With r²SCAN+rVV10, we obtain for a Ge$_2$O$_7$Rb$_2$Si(101) slab (No. 4) a surface energy of 0.77 J/m2.